SrCa3O4 (P-43m, cubic) / DFT-r2SCAN (remark: doubtful) / directionally averaged hole effective mass (harmonic mean) 3.298 mₑ
SrMgAgSn2 (I-4m2, tetragonal), -1.5% uniaxial strain along [001] / WC / DOS near EF (about ±0.2 eV) 0.229 states/eV per atom
In4Si2O8(OH)F3 (Pc) / DFT-r2SCAN / magnetization M 0.00 μB per atom
zirconium(IV) molybdate (P-3m1, trigonal) / r2SCAN0 / calculated E_gap 5.60 eV